## NaAu2Ga [Pnma], element: Na
PBEsol, harmonic, at constant volume results
harmonic lattice specific heat at 298 K computed with the PBEsol functional: 96.4 J/(mol K)

## Re3Ni [Pm-3m], element: Ni
PBEsol, harmonic, at constant volume results
harmonic lattice specific heat at 298 K computed with the PBEsol functional: 94.8 J/(mol K)